Simulation summary

VGa2Al8 [No. 12]
functional: DFT-r2SCAN
magnetization M: 0.00 μ_B/atom

BaAg6O4 [No. 52]
functional: DFT-r2SCAN
me*: 1.20 mₑ

Zn8SeTe7 [Pmm2]
functional: DFT-PBEsol
energy at which optical absorption first reaches 10 per micrometre: 2.405 eV
optical reflectivity at a wavelength of 589 nm: 31.40 %
index of refraction at 589 nm: 3.530
index of refraction at 193 nm: 1.450

Nb2Co2Ga [No. 71]
functional: DFT-r2SCAN
imaginary part of the interband dielectric function at 3 eV: 20
imaginary part of the interband dielectric function at 5 eV: 12

C8H8Br2O2 [No. 14]
functional: r2SCAN+rVV10
me*: 2.00 mₑ

Ni2PdSi2 [No. 127]
functional: DFT-r2SCAN
C11: 330 GPa
C12: 143 GPa
C13: 160 GPa
C33: 253 GPa
C44: 65.3 GPa
C66: 96.2 GPa

KCuC2 [No. 123]
functional: DFT-PBEsol
mh* (harmonic average over directions): 1.030 mₑ
Voigt–Reuss–Hill shear modulus: 17.69 GPa
E_VRH: 45.59 GPa
elastic stiffness coefficient c11: 30.49 GPa
elastic stiffness coefficient c12: 14.82 GPa

LaMgAuIn [No. 216]
functional: DFT-r2SCAN
average partial charge on lanthanum by Bader partitioning: 1.38 e
average partial charge on magnesium by Bader partitioning: 1.46 e
average partial charge on gold by Bader partitioning: -1.67 e
average partial charge on indium by Bader partitioning: -1.17 e

Sc3AlSi2 [No. 71]
functional: DFT-HSE06
computed Eg: 0.00 eV

Lu4CoGe8 [Pmm2]
functional: PBEsol+DMFT at 600 K with a fixed double counting
magnetic-ion contribution to the states at the poorer edge of the DMFT gap (0 if there is no gap or a wide band sets it): 0.00 %

CdBi3 [Pm-3m]
functional: r2SCAN+rVV10
ΔHf: 0.19 eV/atom

TaNbAuZn [No. 35]
functional: DFT-r2SCAN
ρλ along the worst axis: 18.3 ×10⁻¹⁶ Ω m²